Simulation summary

| Formula | Symmetry | Theory | Result |
|---|---|---|---|
| YBO2Se | Cmc21 | r2SCAN | mean onsite force constant of the yttrium atoms 150 N/m; mean onsite force constant of the boron atoms 686 N/m; mean onsite force constant of the oxygen atoms 426 N/m; mean onsite force constant of the selenium atoms 93 N/m |
| orthorhombic YFeO<sub>3</sub> | Pnma | r²SCAN+U | mean onsite force constant of the yttrium atoms 214 N/m; mean onsite force constant of the iron atoms 254 N/m; mean onsite force constant of the oxygen atoms 178 N/m |
| RbBiTe<sub>2</sub> | R-3m | r²SCAN+rVV10 | mean onsite force constant of the rubidium atoms 29 N/m; mean onsite force constant of the bismuth atoms 68 N/m; mean onsite force constant of the tellurium atoms 62 N/m |
| CaVF<sub>6</sub> | P-1 | r²SCAN+U | mean onsite force constant of the calcium atoms 141 N/m; mean onsite force constant of the vanadium atoms 561 N/m; mean onsite force constant of the fluorine atoms 124 N/m |
| CaBi<sub>2</sub>TiO<sub>6</sub> | R3 | r2SCAN | mean onsite force constant of the calcium atoms 168 N/m; mean onsite force constant of the bismuth atoms 180 N/m; mean onsite force constant of the titanium atoms 331 N/m; mean onsite force constant of the oxygen atoms 151 N/m |
| ordered CaZr<sub>0.5</sub>Ti<sub>0.5</sub>GeO<sub>5</sub> | P-1 | r2SCAN | mean onsite force constant of the calcium atoms 111 N/m; mean onsite force constant of the zirconium atoms 362 N/m; mean onsite force constant of the titanium atoms 332 N/m; mean onsite force constant of the germanium atoms 582 N/m; mean onsite force constant of the oxygen atoms 235 N/m |
| Rb<sub>4</sub>ZnSb<sub>2</sub> | R-3m | r²SCAN+rVV10 | mean onsite force constant of the rubidium atoms 21 N/m; mean onsite force constant of the zinc atoms 99 N/m; mean onsite force constant of the antimony atoms 72 N/m |
| PdSi<sub>4</sub>P<sub>4</sub> | P1 | r2SCAN | mean onsite force constant of the palladium atoms 157 N/m; mean onsite force constant of the silicon atoms 202 N/m; mean onsite force constant of the phosphorus atoms 209 N/m |
| α-PbO | - | r²SCAN+rVV10 | mean onsite force constant of the lead atoms 155 N/m; mean onsite force constant of the oxygen atoms 124 N/m |
| Ca<sub>5</sub>Sb<sub>3</sub> | P6<sub>3</sub>/mcm | r²SCAN+rVV10 | mean onsite force constant of the calcium atoms 62 N/m; mean onsite force constant of the antimony atoms 82 N/m |
| cryolite-type Na<sub>3</sub>NiF<sub>6</sub> | - | r²SCAN+U | mean onsite force constant of the sodium atoms 58 N/m; mean onsite force constant of the nickel atoms 400 N/m; mean onsite force constant of the fluorine atoms 107 N/m |
| LaZrF7 | P21 | r2SCAN | mean onsite force constant of the lanthanum atoms 228 N/m; mean onsite force constant of the zirconium atoms 471 N/m; mean onsite force constant of the fluorine atoms 104 N/m |
| ScGa2MoO6 | C2/c | r²SCAN+U | mean onsite force constant of the scandium atoms 258 N/m; mean onsite force constant of the gallium atoms 358 N/m; mean onsite force constant of the molybdenum atoms 357 N/m; mean onsite force constant of the oxygen atoms 236 N/m |
| TbNi4Si | Cmmm, no. 65 | r2SCAN | mean onsite force constant of the terbium atoms 116 N/m; mean onsite force constant of the nickel atoms 147 N/m; mean onsite force constant of the silicon atoms 164 N/m |
| BaPtRhO<sub>6</sub> | P312 | r2SCAN | mean onsite force constant of the barium atoms 69 N/m; mean onsite force constant of the platinum atoms 644 N/m; mean onsite force constant of the rhodium atoms 557 N/m; mean onsite force constant of the oxygen atoms 200 N/m |
| BaCa<sub>4</sub>Co<sub>2</sub>N<sub>4</sub> | P4/ncc | r2SCAN | mean onsite force constant of the barium atoms 67 N/m; mean onsite force constant of the calcium atoms 113 N/m; mean onsite force constant of the cobalt atoms 234 N/m; mean onsite force constant of the nitrogen atoms 166 N/m |
| Mo5Ge3C | P63/mcm | r2SCAN | mean onsite force constant of the molybdenum atoms 206 N/m; mean onsite force constant of the germanium atoms 191 N/m; mean onsite force constant of the carbon atoms 217 N/m |
| CdZnSeS | R3m | r2SCAN | mean onsite force constant of the cadmium atoms 108 N/m; mean onsite force constant of the zinc atoms 78 N/m; mean onsite force constant of the selenium atoms 143 N/m; mean onsite force constant of the sulfur atoms 114 N/m |
| AgInTeS | Cc | r²SCAN+rVV10 | mean onsite force constant of the silver atoms 48 N/m; mean onsite force constant of the indium atoms 132 N/m; mean onsite force constant of the tellurium atoms 112 N/m; mean onsite force constant of the sulfur atoms 123 N/m |
| SrCaF4 | R-3m | r2SCAN | mean onsite force constant of the strontium atoms 153 N/m; mean onsite force constant of the calcium atoms 121 N/m; mean onsite force constant of the fluorine atoms 82 N/m |
| RbAgO | I4/mmm | r2SCAN | mean onsite force constant of the rubidium atoms 39 N/m; mean onsite force constant of the silver atoms 158 N/m; mean onsite force constant of the oxygen atoms 144 N/m |
| LaBiV2O8 | I-4m2 | r2SCAN | mean onsite force constant of the lanthanum atoms 204 N/m; mean onsite force constant of the bismuth atoms 121 N/m; mean onsite force constant of the vanadium atoms 782 N/m; mean onsite force constant of the oxygen atoms 215 N/m |
| PtS2 | Fd-3m | r2SCAN | mean onsite force constant of the platinum atoms 354 N/m; mean onsite force constant of the sulfur atoms 175 N/m |
| Ba4ZrAs4 | P42/nmc | r²SCAN+rVV10 | mean onsite force constant of the barium atoms 55 N/m; mean onsite force constant of the zirconium atoms 220 N/m; mean onsite force constant of the arsenic atoms 86 N/m |
| Ba<sub>3</sub>GaN<sub>3</sub> | P6<sub>3</sub>/m | r2SCAN | mean onsite force constant of the barium atoms 85 N/m; mean onsite force constant of the gallium atoms 260 N/m; mean onsite force constant of the nitrogen atoms 122 N/m |
| ordered Cs<sub>0.5</sub>Na<sub>0.5</sub>GaH<sub>4</sub> | R-3 | r2SCAN | mean onsite force constant of the cesium atoms 26 N/m; mean onsite force constant of the sodium atoms 26 N/m; mean onsite force constant of the gallium atoms 280 N/m; mean onsite force constant of the hydrogen atoms 83 N/m |
| VO2 | P-1 | r²SCAN+U | mean onsite force constant of the vanadium atoms 379 N/m; mean onsite force constant of the oxygen atoms 225 N/m |
| ordered GaSb<sub>0.5</sub>As<sub>0.5</sub> | I-42d | r²SCAN+rVV10 | mean onsite force constant of the gallium atoms 141 N/m; mean onsite force constant of the antimony atoms 163 N/m; mean onsite force constant of the arsenic atoms 172 N/m |
| CoU2S5 | C2/c | r2SCAN | mean onsite force constant of the cobalt atoms 95 N/m; mean onsite force constant of the uranium atoms 144 N/m; mean onsite force constant of the sulfur atoms 109 N/m |
| CoAs2O6 | P-31m | r²SCAN+U | mean onsite force constant of the cobalt atoms 131 N/m; mean onsite force constant of the arsenic atoms 607 N/m; mean onsite force constant of the oxygen atoms 291 N/m |
| r-BN | R3m | r²SCAN+rVV10 | mean onsite force constant of the boron atoms 633 N/m; mean onsite force constant of the nitrogen atoms 656 N/m |
| olivine-type Ca<sub>2</sub>SnS<sub>4</sub> | - | r²SCAN+rVV10 | mean onsite force constant of the calcium atoms 85 N/m; mean onsite force constant of the tin atoms 249 N/m; mean onsite force constant of the sulfur atoms 115 N/m |